First-principles data

formula & functional & log10 of the solubility per cm³ & supersaturation [eV] \\
\hline
MgTe with 15% ZnTe, doped with 10^16.12 cm⁻³ Ag and 10^16 cm⁻³ Cl, grown at 720 °C with anion share 1 & VASP (PBEsol) & 20.02 & -0.158 \\